Formula & Symmetry & System & Method & Volume per atom [Å3/atom] \\
\hline
Ba2 Cu1 Zn2 & C2/m & - & DFT-r2SCAN & 30.1 \\
H1 S1 Sc1 Se1 & Cmc21 & +2% equibiaxial strain in (010) & r2SCAN+D3(BJ) & 22.0 \\
SrGe4 & P-3m1 & - & r2SCAN+rVV10 & 24.1 \\
Br2 F11 Rb1 & I4/mcm & - & DFT-r2SCAN & 19.2 \\
W2MoSe6 & P-6m2 & at 1.5 GPa & r2SCAN+rVV10 & 20.6 \\
Co1 P1 Y1 & P63/mmc & - & DFT-r2SCAN & 16.9 \\
Cu6 Ir1 O8 & C2/m & - & DFT-r2SCAN & 10.5 \\
Ga4 S1 Se3 & P63mc & +2.4% equibiaxial strain in (0001) & rVV10 & 25.6 \\